{"formula": "rhombohedral HfTi2N3", "sg": "R32", "xc": "DFT-PBEsol", "total magnetic moment [μB per formula unit]": 0.10}
{"formula": "LuNiO3", "sg": "P21/c", "xc": "r2SCAN+U", "net moment [μB per formula unit]": 1.0}
{"formula": "tetragonal SrNi2B2C", "sg": "I4/mmm", "xc": "DFT-r2SCAN", "magnetic moment [μB/formula unit]": 0.00}
{"formula": "tetragonal LiMnVF6", "sg": "P42nm", "xc": "DFT-r2SCAN", "remark": "other calculations of this phase find no net moment", "magnetic moment per formula unit [μB]": 7.00}
{"formula": "orthorhombic Hf2ZrSnN", "sg": "Cmcm", "xc": "DFT-r2SCAN", "net moment per formula unit [μB]": 0.00}
{"formula": "triclinic Nb3V(PO4)6", "sg": "P1", "xc": "r2SCAN+U", "magnetic moment [μB per formula unit]": 2.00}
{"formula": "hexagonal BaBiTaO6", "sg": "P-6c2", "xc": "DFT-r2SCAN", "magnetic moment per formula unit [μB]": 0.00}
{"formula": "monoclinic Be5CoO6", "sg": "Cm", "xc": "DFT-r2SCAN", "remark": "not the ground state", "net magnetic moment [μB/formula unit]": 3.0}
{"formula": "CoPdMnNi", "sg": "C2/m", "xc": "DFT-r2SCAN", "remark": "another spin order may be lower", "net moment [μB per formula unit]": 6.41}
{"formula": "orthorhombic zinc tantalate", "sg": "Pbcn", "xc": "DFT-HSE06", "total magnetic moment per formula unit [μB]": 0.00}
{"formula": "ZrMnCoPb", "sg": "F-43m", "xc": "DFT-PBEsol", "remark": "not the ground state; doubtful: the cells may be in different spin or electronic states, so their differences needn't come from the stated change", "total magnetic moment [μB/formula unit]": 3.66}
{"formula": "tetragonal ZnInGaSnAs2P2", "sg": "P-421m", "xc": "r2SCAN+rVV10", "total spin moment per formula unit [μB]": 0.00}
{"formula": "CaY3", "sg": "P-6m2", "xc": "r2SCAN+rVV10", "remark": "the magnetic order is undecided", "total magnetic moment [μB per formula unit]": 0.2}
{"formula": "scheelite-type yttrium arsenate", "sg": "I41/a", "xc": "DFT-r2SCAN", "total spin moment [μB per formula unit]": 0.00}
{"formula": "monoclinic HgBe2Te3", "sg": "Cc", "xc": "r2SCAN+rVV10", "magnetic moment [μB per formula unit]": 0.00}
{"formula": "Sr23SiO24", "sg": "Amm2", "xc": "DFT-r2SCAN", "net moment per formula unit [μB]": 0.00}
{"formula": "monoclinic CdZnInSbTe2", "sg": "Cc", "xc": "r2SCAN+rVV10", "total spin moment [μB/formula unit]": 0.00}
{"formula": "tetragonal BeB2O4", "sg": "I-42d", "xc": "DFT-r2SCAN", "net magnetic moment [μB per formula unit]": 0.00}
{"formula": "cubic manganese ditelluride", "sg": "Fd-3m", "xc": "DFT-r2SCAN", "net magnetic moment per formula unit [μB]": 3.1}
{"formula": "cubic CoTiF6", "sg": "Fm-3m", "xc": "DFT-PBEsol", "remark": "not the ground state", "net magnetic moment per formula unit [μB]": 3.00}
{"formula": "rhombohedral potassium hexafluoroiridate(V)", "sg": "R-3m", "xc": "DFT-PBEsol", "remark": "another spin order may be lower", "net moment per formula unit [μB]": 2.0}
{"formula": "monoclinic Ca3Fe2CuO6", "sg": "C2/m", "xc": "DFT-PBEsol", "remark": "another spin order may be lower", "magnetic moment [μB/formula unit]": 5.69}
{"formula": "rhombohedral Pt3CuAl8", "sg": "R-3m", "xc": "DFT (LDA)", "magnetic moment [μB per formula unit]": 0.00}
{"formula": "MgTa2O6", "sg": "Pbcn", "xc": "PBE0", "total magnetic moment [μB per formula unit]": 0.00}
{"formula": "rock-salt silicon carbide", "sg": "Fm-3m", "xc": "DFT-PBE", "total spin moment per formula unit [μB]": 0.00}
{"formula": "tetragonal sodium ferrate(V)", "sg": "I4/mmm", "xc": "DFT (LDA)", "remark": "not the ground state", "total magnetic moment [μB/formula unit]": 4.58}
{"formula": "Gd2Ni8SnGe", "sg": "Immm", "xc": "DFT-HSE06", "remark": "another spin order may be lower", "total spin moment [μB/formula unit]": 16.33}
{"formula": "NiCo2Ge", "sg": "Fm-3m", "xc": "RPBE", "remark": "another spin order may be lower", "net moment [μB/formula unit]": 2.72}
{"formula": "tetragonal UNiAs2", "sg": "P4/nmm", "xc": "DFT-r2SCAN", "remark": "not the ground state", "total magnetic moment per formula unit [μB]": 1.55}
{"formula": "orthorhombic Cs12RhIr3F28", "sg": "Immm", "xc": "DFT-r2SCAN", "remark": "the magnetic order is undecided", "net moment [μB/formula unit]": 4.00}
{"formula": "hexagonal ZrVZn4", "sg": "P63mc", "xc": "DFT-r2SCAN", "net moment per formula unit [μB]": 2.78}
{"formula": "EuAuGe", "sg": "Imm2", "xc": "DFT-r2SCAN", "net magnetic moment [μB/formula unit]": 7.1}